Calculated properties

BrF2In (space group C2/m, no. 12) / optB86b-vdW / heat of formation -1.96 eV atom⁻¹